Computed values

| Formula | Space group | Functional | Remark | Result |
|---|---|---|---|---|
| barium silicide | R-3m | r2SCAN meta-GGA | - | unit cell volume (hexagonal axes) 247.4 Å³; number of formula units Z 3 |
| Cs4CdZnSn2 | C2/m | r2SCAN meta-GGA | - | unit cell volume 729.2 Å³; number of formula units Z 2; volume per atom 45.58 Å³ |
| Ta5Mo | P-3m1 | BEEF-vdW | - | unit cell volume (Z = 1) 107.4 Å³ |
| BiAlS3 | R3c | PBE+D3(BJ) | - | unit cell volume (hexagonal axes) 628.5 Å³; number of atoms in the cell 30 |
| Sn3SSe2 | P-3m1 | DFT (PBE) | - | unit cell volume (6 atoms) 160.0 Å³; volume per atom 26.66 Å³ |
| Ti8CN3 | P2/m | GFN1-xTB (tight binding) | doubtful: it relaxed to a cell whose proportions differ from the given one's by over 8% | unit cell volume (12 atoms) 148.0 Å³ |
| In2Ti2O7 | Fd-3m | r2SCAN meta-GGA | - | unit cell volume (Z = 8) 983.0 Å³ |
| Sc2Mo2B3 | P-1 | DFT (PBEsol) | - | unit cell volume 96.43 Å³; number of formula units Z 1 |